Computed values

compound	symmetry	theory	result
YFe8Ga4	I4/mmm	r2SCAN	volume of the unit cell 365.0 Å³; number of atoms in the cell 26
Sr2MnO2Cl2	I4/mmm	r2SCAN+U	volume of the unit cell (14 atoms) 261.4 Å³
Ca4SiGe7	R3m, #160	r2SCAN	volume of the unit cell (hexagonal axes, 36 atoms) 853.9 Å³
BiSb3Se2Te4	Pm, #6	r2SCAN+D3(BJ)	volume of the unit cell (Z = 1) 314.3 Å³
GdIn7TeSe19	P1, #1	r2SCAN+rVV10	volume of the unit cell (Z = 1) 808.6 Å³
Zr6ReBi2	P-62m, #189	PBEsol	volume of the unit cell 198.7 Å³; number of atoms in the cell 9; volume per atom 22.08 Å³
AgAu	Pmma, #51	mBEEF	volume of the unit cell 68.81 Å³; number of formula units Z 2; volume per atom 17.20 Å³
CuCoMnGe2	Pmma, #51	PBE	volume of the unit cell (Z = 2) 135.3 Å³
BePb3S4	R-3m, #166	PET-OMAD-S (machine-learned potential)	volume of the unit cell (hexagonal axes, 24 atoms) 520.6 Å³
Sc(CN2)F	C2/m	HSE06	volume of the unit cell (Z = 4) 294.0 Å³; volume per atom 14.70 Å³
Ba2CrSbSO5	I4mm	HSE06	volume of the unit cell (20 atoms) 293.4 Å³; volume per atom 14.67 Å³
BiAlO2Te	I4mm, #107	SevenNet-l3i5 (machine-learned potential)	volume of the unit cell (Z = 2) 196.7 Å³
Au2InBi	Pmmn	r2SCAN	volume of the unit cell (8 atoms) 192.3 Å³
CrMnSb2O8	Cmmm, #65	PET-OMat-S (machine-learned potential)	volume of the unit cell 276.3 Å³; number of atoms in the cell 24; volume per atom 11.51 Å³
FeCo2Ga	Fm-3m	SevenNet-0 (machine-learned potential)	volume of the unit cell 187.5 Å³; number of formula units Z 4
ScPt2In	Cmcm, #63	HSE06	volume of the unit cell (16 atoms) 279.1 Å³
Ti3Mg5	Pmmm, #47	TM	volume of the unit cell (Z = 1) 156.3 Å³
RbFeTe2	F222, #22	r2SCAN+rVV10	volume of the unit cell (48 atoms) 1606 Å³; volume per atom 33.45 Å³
Li2GaH5	I41/amd, #141	r2SCAN	volume of the unit cell 332.5 Å³; number of formula units Z 4
Ba2Ir4Sn3Sb	P-4m2, #115	r2SCAN	volume of the unit cell 232.4 Å³; number of formula units Z 1; volume per atom 23.24 Å³
BaCaSiO4	Pnma, #62	HSE06	volume of the unit cell 455.3 Å³; number of atoms in the cell 28
NaMg2AlSe4	I-42m	WC	volume of the unit cell 426.0 Å³; number of formula units Z 2
Gd2B3C2	Cmmm, #65	PBEsol	volume of the unit cell 169.2 Å³; number of formula units Z 2
KSr2GdSn12O16	P3, #143	r2SCAN	volume of the unit cell (Z = 1) 593.3 Å³
FeCo6Si3	P21/m	r2SCAN	volume of the unit cell 213.8 Å³; number of formula units Z 2
spinel ZFO	-	HSE06	volume of the unit cell (Z = 8) 602.0 Å³; volume per atom 10.75 Å³
Cd11Zn4PtTe16	I-42m, #121	r2SCAN+rVV10	volume of the unit cell (64 atoms) 2059 Å³
GeSi2	P-3m1	PBEsol	volume of the unit cell 124.9 Å³; number of atoms in the cell 6; volume per atom 20.82 Å³
In3Al2N3Sb2	R3m, #160	PBEsol	volume of the unit cell (hexagonal axes) 571.0 Å³; number of atoms in the cell 30
Ru2Si3 (diruthenium trisilicide)	P63/mmc, #194	r2SCAN	volume of the unit cell 147.4 Å³; number of atoms in the cell 10
Be2MnI8	C2/m, #12	r2SCAN+U+rVV10	volume of the unit cell 754.2 Å³; number of atoms in the cell 22; volume per atom 34.28 Å³
AtBr3	Cmc21, #36	rVV10	volume of the unit cell 566.8 Å³; number of formula units Z 4; volume per atom 35.42 Å³